{"formula": "As3In4Sb", "sg": "P-43m", "xc": "PET-OMAD-S (machine-learned potential)", "volume of the conventional unit cell [Å³]": 238.3, "number of formula units Z": 1}
{"formula": "Cd3Te4Zn", "sg": "P-43m", "xc": "Stillinger-Weber (force field)", "volume of the conventional unit cell [Å³]": 260.1, "number of formula units Z": 1, "volume per atom [Å³]": 32.52}
{"formula": "NaAg2NbS4", "sg": "I-42m", "xc": "LDA", "volume of the conventional unit cell (16 atoms) [Å³]": 364.7}
{"formula": "Sc2Hf3BP3", "sg": "P63/mcm", "xc": "GGA-PBEsol", "volume of the conventional unit cell [Å³]": 276.7, "number of atoms in the cell": 18}
{"formula": "Sc2V", "sg": "P-6m2", "xc": "PW91", "volume of the conventional unit cell (Z = 1) [Å³]": 60.44}
{"formula": "NiRhW6", "sg": "Pm-3", "xc": "r2SCAN+rVV10", "volume of the conventional unit cell [Å³]": 119.3, "number of atoms in the cell": 8}
{"formula": "AgCuMgSe2", "sg": "P2/c", "xc": "MACE-MPA-0 (machine-learned potential)", "volume of the conventional unit cell [Å³]": 232.5, "number of formula units Z": 2, "volume per atom [Å³]": 23.25}
{"formula": "h-holmium manganite", "xc": "optB86b-vdW", "volume of the conventional unit cell [Å³]": 365.4, "number of atoms in the cell": 30}
{"formula": "Mg3O8Zn", "sg": "R-3", "xc": "r²SCAN", "volume of the conventional unit cell (hexagonal axes) [Å³]": 341.3, "number of formula units Z": 3, "volume per atom [Å³]": 9.480}
{"formula": "IrKTe2", "sg": "R-3m", "xc": "HSE", "volume of the conventional unit cell (hexagonal axes, Z = 3) [Å³]": 337.1}
{"formula": "F6MnZn", "sg": "P312", "xc": "WC", "volume of the conventional unit cell [Å³]": 89.09, "number of atoms in the cell": 8}
{"formula": "Ta3WAs4", "sg": "Cm", "xc": "r²SCAN", "volume of the conventional unit cell (32 atoms) [Å³]": 559.1, "volume per atom [Å³]": 17.47}
{"formula": "CoFeSn2", "sg": "P6/mmm", "xc": "MACE-MPA-0 (machine-learned potential)", "volume of the conventional unit cell (Z = 3) [Å³]": 208.5}
{"formula": "GaNi3Ta2", "sg": "P63/mmc", "xc": "r²SCAN", "volume of the conventional unit cell (Z = 2) [Å³]": 158.5, "volume per atom [Å³]": 13.21}
{"formula": "tantalum monoarsenide", "sg": "P-6m2", "xc": "r²SCAN", "volume of the conventional unit cell [Å³]": 34.70, "number of formula units Z": 1}
{"formula": "Cu3Mg3P4", "sg": "P-43m", "xc": "GGA-PBEsol", "volume of the conventional unit cell (Z = 1) [Å³]": 175.5}
{"formula": "In2S6Zn3", "sg": "P3m1", "xc": "PET-OMat-S+D3(BJ) (machine-learned potential)", "volume of the conventional unit cell [Å³]": 235.6, "number of formula units Z": 1}
{"formula": "Al2In2PSb3", "sg": "R3m", "xc": "MACE-MPA-0 (machine-learned potential)", "volume of the conventional unit cell (hexagonal axes) [Å³]": 728.2, "number of formula units Z": 3, "volume per atom [Å³]": 30.34}
{"formula": "PtRe3", "sg": "Pm-3m", "xc": "SevenNet-l3i5 (machine-learned potential)", "volume of the conventional unit cell (Z = 1) [Å³]": 60.02}
{"formula": "AgLuTe2", "sg": "P3m1", "xc": "r2SCAN+rVV10", "volume of the conventional unit cell (Z = 1) [Å³]": 121.3, "volume per atom [Å³]": 30.33}
{"formula": "LaO2", "sg": "P42/mnm", "xc": "MS1", "volume of the conventional unit cell (Z = 2) [Å³]": 99.29}
{"formula": "O6PbPtSr2", "sg": "P21/c", "xc": "r²SCAN", "volume of the conventional unit cell (20 atoms) [Å³]": 272.6}
{"formula": "CsLiO4Se", "sg": "F-43m", "xc": "SevenNet-l3i5 (machine-learned potential)", "volume of the conventional unit cell (28 atoms) [Å³]": 574.2}
{"formula": "Na2ZnP2O7", "sg": "P42/mnm", "xc": "r²SCAN", "volume of the conventional unit cell (48 atoms) [Å³]": 610.1}
{"formula": "titanium(IV) fluoride", "sg": "P-421m", "xc": "r2SCAN+rVV10", "volume of the conventional unit cell (10 atoms) [Å³]": 122.0}
{"formula": "Rb2KZrSeIF4", "sg": "I4mm", "xc": "r²SCAN", "volume of the conventional unit cell [Å³]": 552.2, "number of formula units Z": 2, "volume per atom [Å³]": 27.61}
{"formula": "AlC2CsO6", "sg": "P-1", "xc": "HSE", "volume of the conventional unit cell [Å³]": 132.2, "number of atoms in the cell": 10}
{"formula": "CTa2Ti", "sg": "Cmmm", "xc": "GGA-PBEsol", "volume of the conventional unit cell [Å³]": 118.5, "number of formula units Z": 2}
{"formula": "N36TcW18Zn17", "sg": "Cm", "xc": "r²SCAN", "volume of the conventional unit cell (Z = 2) [Å³]": 1421}
{"formula": "Cu3MnZn4", "sg": "P4/mmm", "xc": "GGA-PBEsol", "volume of the conventional unit cell (8 atoms) [Å³]": 99.50}
{"formula": "HfIr7", "sg": "Fm-3m", "xc": "GFN1-xTB (tight binding)", "volume of the conventional unit cell [Å³]": 522.9, "number of atoms in the cell": 32}
{"formula": "Y2AsPSe8", "sg": "C2", "xc": "SevenNet-0+D3(BJ) (machine-learned potential)", "remark": "doubtful: it relaxed to a cell whose proportions differ from the given one's by over 8%", "volume of the conventional unit cell [Å³]": 619.6, "number of formula units Z": 2}